First-principles data

## ordered Sn0.5Ge0.5Te [R-3m, no. 166]
r2SCAN+rVV10 results
volumetric elastic modulus: 50 GPa

## beta-cristobalite SiO2 [Fd-3m, no. 227]
DFT (r2SCAN) results
volumetric elastic modulus: 158 GPa
measured: SiO2 (amorphous): bulk modulus 38 GPa (293 K)